- K3Bi2InS6 (space group No. 12): r2SCAN+rVV10 principal EFG component Vzz at the Bi site 1.96 ×10²¹ V/m², asymmetry parameter η of the Bi EFG tensor 0.05, absolute value of eQV_zz/h at the bismuth nucleus 20.0 MHz, highest NQR transition frequency for Bi 3.33 MHz, principal EFG component Vzz at the In site 1.28 ×10²¹ V/m², asymmetry parameter η of the In EFG tensor 0.19
- Cs5AcO4 (space group No. 12): r2SCAN+rVV10 principal EFG component Vzz at the Ac site 27.9 ×10²¹ V/m², asymmetry parameter η of the Ac EFG tensor 0.44
- Fe2NiAl (space group No. 123): r2SCAN principal EFG component Vzz at the Fe site 4.66 ×10²¹ V/m², asymmetry parameter η of the Fe EFG tensor 0.53, principal EFG component Vzz at the Ni site -1.99 ×10²¹ V/m², asymmetry parameter η of the Ni EFG tensor 0.00, absolute value of eQV_zz/h at the nickel nucleus 7.81 MHz, highest NQR transition frequency for Ni 3.90 MHz
- LiPbCeBr6 (space group No. 163): r2SCAN+U principal EFG component Vzz at the Li site -0.011 ×10²¹ V/m², asymmetry parameter η of the Li EFG tensor 0.00, absolute value of eQV_zz/h at the lithium nucleus 0.010 MHz, highest NQR transition frequency for Li 0.005 MHz, principal EFG component Vzz at the Pb site -0.048 ×10²¹ V/m², asymmetry parameter η of the Pb EFG tensor 0.00